Within rVV10, Mg2LaPtGa (I4mm) is found to have a unit cell volume of 227.0 Å³, a number of atoms in the cell of 10 and a volume per atom of 22.70 Å³. GaTiAsO6 (Pnc2) was studied in r²SCAN+rVV10, where its unit cell volume equals 343.8 Å³ and its number of atoms in the cell equals 36. Within SevenNet-0 (machine-learned potential), Ga2AlSbAs2 (Imm2) is found to have a unit cell volume (Z = 2) of 308.0 Å³. Within PBE, Na2LiBi3S6 (P2/m) is found to have a unit cell volume (12 atoms) of 273.4 Å³. silicon (P4_32_12) was studied in PET-OMat-S (machine-learned potential), where its unit cell volume equals 221.2 Å³, its number of atoms in the cell equals 12 and its volume per atom equals 18.44 Å³. Within vdW-DF2, gray arsenic (R-3m) (remark: it relaxed far from the starting structure) is found to have a unit cell volume (hexagonal axes, 6 atoms) of 172.4 Å³. molybdenum disulphide (R-3m) was studied in r²SCAN+rVV10, where its unit cell volume (hexagonal axes, 9 atoms) equals 160.9 Å³. SrCa2Pd6PtB2 (R-3m) was studied in r2SCAN, where its unit cell volume (hexagonal axes, 36 atoms) equals 606.2 Å³. Within PBEsol, VMoO5 (P4/n) (remark: doubtful) is found to have a unit cell volume (Z = 2) of 190.0 Å³ and a volume per atom of 13.57 Å³. Within r2SCAN, Ag8SeF6 (R-3) is found to have a unit cell volume (hexagonal axes, 45 atoms) of 735.8 Å³ and a volume per atom of 16.35 Å³. PZT 50/50 (P4/mmm) was studied in PBE, where its unit cell volume equals 135.7 Å³ and its number of atoms in the cell equals 10. Within r2SCAN, silver aluminate (Pna2_1) is found to have a unit cell volume (16 atoms) of 203.7 Å³. Within PET-MAD-S 1.6 (machine-learned potential), Li4HF3 (Pm-3m) is found to have a unit cell volume (Z = 1) of 63.84 Å³. Pt4Cd3Al (Fmmm) was studied in PBEsol, where its unit cell volume equals 513.9 Å³ and its number of atoms in the cell equals 32. Within PBEsol, magnesium fluoride (P2/m) is found to have a unit cell volume (36 atoms) of 433.8 Å³. Er3AlN (Pm-3m) was studied in MACE-MPA-0 (machine-learned potential), where its unit cell volume equals 105.5 Å³ and its number of formula units Z equals 1. Within r2SCAN, Ca3CdO4 (R-3m) is found to have a unit cell volume (hexagonal axes, Z = 6) of 656.7 Å³. Within r2SCAN, KBe2BO3H2 (R32) is found to have a unit cell volume (hexagonal axes) of 299.9 Å³ and a number of atoms in the cell of 27. Ir2AgZn2B2 (I4/mmm) was studied in r2SCAN, where its unit cell volume equals 174.0 Å³ and its number of atoms in the cell equals 14. Within r2SCAN, WPS5 (C2/c) is found to have a unit cell volume (28 atoms) of 607.2 Å³. CaPdIn5 (P4/mmm) was studied in PET-OMat-S (machine-learned potential), where its unit cell volume equals 172.8 Å³, its number of atoms in the cell equals 7 and its volume per atom equals 24.68 Å³. Within r2SCAN, Ca2Pd9Zn8 (R-3m) is found to have a unit cell volume (hexagonal axes, 57 atoms) of 946.8 Å³. Rh2IrPtAl4 (P4/mmm) was studied in r2SCAN, where its unit cell volume equals 108.4 Å³, its number of formula units Z equals 1 and its volume per atom equals 13.55 Å³. Sn2Sb2Te4S (P-3m1) was studied in r²SCAN+rVV10, where its unit cell volume (Z = 1) equals 275.2 Å³. Al4PNS3 (P-6m2) was studied in PBEsol, where its unit cell volume equals 150.5 Å³ and its number of formula units Z equals 1. Sc10Pb4C3 (I4/mmm) was studied in r2SCAN, where its unit cell volume equals 679.0 Å³, its number of atoms in the cell equals 34 and its volume per atom equals 19.97 Å³. 2H-TaSe2 (P63/mmc) was studied in r²SCAN+rVV10, where its unit cell volume (Z = 2) equals 133.6 Å³ and its volume per atom equals 22.26 Å³. Within PET-MAD-S 1.6 (machine-learned potential), rhombohedral cesium germanium tribromide (R3m) is found to have a unit cell volume (hexagonal axes) of 549.7 Å³ and a number of formula units Z of 3. YbNiAl4 (Cmcm) was studied in r2SCAN, where its unit cell volume equals 403.7 Å³ and its number of atoms in the cell equals 24. face-centered cubic silver was studied in SCAN, where its unit cell volume equals 67.82 Å³, its number of atoms in the cell equals 4 and its volume per atom equals 16.95 Å³. AgMn2Cl6 (P-31m) was studied in r²SCAN+U, where its unit cell volume equals 202.7 Å³ and its number of formula units Z equals 1. ilmenite-type lithium tantalate was studied in PBE0, where its unit cell volume (hexagonal axes) equals 337.5 Å³ and its number of formula units Z equals 6.